Tl4HfS4 (P-1)
functional: HSE06
calculated bandgap: 2.06 eV